Computed values

When C1 Mo2 (α-C1 Mo2, orthorhombic, carbon ordered, Pbcn) is measured, the Sommerfeld coefficient is 6.81 mJ/(mol K²). At the PBEsol+DMFT level, C1 Mo2 (P3̄m1, #164) shows a Sommerfeld coefficient γ of 3.576 mJ/(mol K²).

According to PBEsol+DMFT, Pt2 Ru1 Sc3 (P4/mmm, #123) has a Sommerfeld coefficient γ of 5.550 mJ/(mol K²).

According to PBEsol+DMFT, D022 NbAl₃ has a Sommerfeld coefficient γ of 1.652 mJ/(mol K²).

At the PBEsol+DMFT level, a (110)-oriented Ag3 Co1 Zn4 surface (P4/mmm, #123) (6.0 Å thin film) shows a Sommerfeld coefficient γ of 24.792 mJ/(mol K²).